Calculated properties

CrTeSe in C2/m by r²SCAN+rVV10 -> Vzz at the Te nucleus 14.5 ×10²¹ V/m², Te quadrupolar asymmetry parameter ηQ 0.78, Vzz at the Se nucleus 6.10 ×10²¹ V/m², Se quadrupolar asymmetry parameter ηQ 0.96
Cu5Co3 in #123 by MACE-MPA-0 (machine-learned potential) (remark: without LO-TO splitting) -> highest optical phonon frequency at Γ 234 cm^-1
TlLiI4 in #82 by r²SCAN+rVV10 shifted to the HSE06 gap -> real part of the refractive index at 589 nm with the electric field perpendicular to c 2.67, n (E ∥ c, λ = 589 nm) 2.74
SrGeMoO5 in C2/c by r²SCAN+U -> number of electrons in occupied 4s states per Ge atom 0.5, centre of gravity of the occupied Ge 4s states with respect to the top of the valence band -8.80 eV, number of electrons in occupied 4p states per Ge atom 1.0, centre of gravity of the occupied Ge 4p states with respect to the top of the valence band -5.81 eV, number of electrons in occupied 4d states per Mo atom 3.7, centre of gravity of the occupied Mo 4d states with respect to the top of the valence band -4.09 eV